Calculated properties

Within PET-OMAD-S (machine-learned potential), Ta2Co (I4/mcm) is found to have a G_VRH of 70.17 GPa, a Hill-averaged Young's modulus of 189.2 GPa, a C11 of 311.1 GPa, a C12 of 177.1 GPa, a C13 of 145.8 GPa and a C33 of 306.4 GPa. NbNiSi (F-43m, #216) was studied in GGA-PBEsol, where its lattice parameter along the a axis equals 5.614 Å, its calculated density equals 6.744 g/cm³, its mean nearest-neighbor separation equals 2.431 Å and its min. internuclear distance equals 2.431 Å. Within PET-OMat-S+D3(BJ) (machine-learned potential), a free-standing 2D crystal of chromium silicon tritelluride (CrSiTe3) (R-3, #148) (2 layers thick) is found to have a cleavage energy of 0.45 J m-2. Within HSE06@PBE, the (010) surface of Zn3S2Se (Imm2) (17.3 Å film) is found to have an E_vac − E_VBM of 6.50 eV. Cs2Li2HfTe4 (C222, #21) was studied in r2SCAN meta-GGA, where its calculated density equals 4.63 g/cm³, its energy relative to competing phases equals -16 meV/atom and its cohesive energy per atom equals 3.46 eV per atom. Within PBE+D3, AuIn2 (Fm-3m) (+1.6% biaxial strain in the (001) plane) is found to have an electronic density of states near the Fermi level (within about 0.2 eV) of 0.352 states/eV per atom, an average Fermi velocity of 11.42 10⁵ m/s, a ΔE vs. the undeformed cell of 1.862 meV/atom and a mean biaxial stress (tension positive) of 1.182 GPa. Within PW91, MoTaC2 (P-3m1) is found to have an electronic density of states near the Fermi level (within about 0.2 eV) of 0.571 states/eV per atom and an average Fermi velocity of 3.896 10⁵ m/s. rocksalt cadmium monoxide (under uniaxial strain of +2.4% in the [111] direction) was studied in r2SCAN meta-GGA, where its ΔE vs. the undeformed cell equals 3.353 meV/atom and its σ (uniaxial, tension positive) equals 3.512 GPa.